Simulation summary

r²SCAN run on FeF4 (space group Cmmm) finished: unit-cell volume = 130.7 Å³, number of formula units Z = 2
BLYP run on monoclinic NiP2 (space group C2/c) finished: unit cell volume = 193.4 Å³, number of atoms in the cell = 12, volume per atom = 16.12 Å³